Task: estimate the DFT-r2SCAN result for rhombohedral Cs2Sn(IO3)6 (space group No. 148).
Answer: mean Bader basin volume V_Bader of Cs 32.9 Å3, mean Bader basin volume V_Bader of Sn 9.8 Å3, mean Bader basin volume V_Bader of I 17.4 Å3 and mean Bader basin volume V_Bader of O 16.2 Å3

Task: estimate the DFT-r2SCAN result for MnCu4Au (space group Pmmm).
Answer: mean Bader basin volume V_Bader of Mn 11.7 Å3, mean Bader basin volume V_Bader of Cu 12.2 Å3 and mean Bader basin volume V_Bader of Au 18.1 Å3

Task: estimate the DFT-r2SCAN result for tetragonal BaMgCuSn2 (space group No. 119).
Answer: mean Bader basin volume V_Bader of Ba 28.2 Å3, mean Bader basin volume V_Bader of Mg 7.6 Å3, mean Bader basin volume V_Bader of Cu 20.9 Å3 and mean Bader basin volume V_Bader of Sn 37.9 Å3

Q: What does DFT-r2SCAN give for orthorhombic Y3ScAu2 (space group No. 26)?
A: The mean Bader basin volume V_Bader of Y is 17.9 Å3, the mean Bader basin volume V_Bader of Sc is 15.2 Å3 and the mean Bader basin volume V_Bader of Au is 41.1 Å3.

Task: estimate the DFT-r2SCAN result for monoclinic Ca6AsN2Br3 (space group No. 12).
Answer: mean Bader basin volume V_Bader of Ca 13.9 Å3, mean Bader basin volume V_Bader of As 38.4 Å3, mean Bader basin volume V_Bader of N 22.7 Å3 and mean Bader basin volume V_Bader of Br 35.9 Å3

Q: What does DFT-r2SCAN give for tetragonal HfNb2Zn (space group No. 123)?
A: The mean Bader basin volume V_Bader of Hf is 15.7 Å3, the mean Bader basin volume V_Bader of Nb is 19.0 Å3 and the mean Bader basin volume V_Bader of Zn is 17.8 Å3.

Task: estimate the r²SCAN+rVV10 result for orthorhombic Sr6RhPt (space group No. 38).
Answer: mean Bader basin volume V_Bader of Sr 32.1 Å3, mean Bader basin volume V_Bader of Rh 52.5 Å3 and mean Bader basin volume V_Bader of Pt 50.8 Å3

Q: What does DFT-r2SCAN give for hexagonal Zr3Ni2PdZn3 (space group No. 189)?
A: The mean Bader basin volume V_Bader of Zr is 14.4 Å3, the mean Bader basin volume V_Bader of Ni is 17.8 Å3, the mean Bader basin volume V_Bader of Pd is 19.4 Å3 and the mean Bader basin volume V_Bader of Zn is 15.3 Å3.

Task: estimate the DFT-r2SCAN result for tetragonal WMo2Cr (space group No. 99).
Answer: mean Bader basin volume V_Bader of W 16.8 Å3, mean Bader basin volume V_Bader of Mo 15.3 Å3 and mean Bader basin volume V_Bader of Cr 11.4 Å3

Q: What does r²SCAN+rVV10 give for CsLiAg2Cl4 (space group I-42m)?
A: The mean Bader basin volume V_Bader of Cs is 33.5 Å3, the mean Bader basin volume V_Bader of Li is 3.5 Å3, the mean Bader basin volume V_Bader of Ag is 24.2 Å3 and the mean Bader basin volume V_Bader of Cl is 30.5 Å3.

Task: estimate the DFT-r2SCAN result for TiCuSi (space group Pnma).
Answer: mean Bader basin volume V_Bader of Ti 10.4 Å3, mean Bader basin volume V_Bader of Cu 13.4 Å3 and mean Bader basin volume V_Bader of Si 16.9 Å3

Q: What does DFT-r2SCAN give for rhombohedral Pd3PtIn4 (space group No. 146)?
A: The mean Bader basin volume V_Bader of Pd is 18.6 Å3, the mean Bader basin volume V_Bader of Pt is 21.6 Å3 and the mean Bader basin volume V_Bader of In is 16.4 Å3.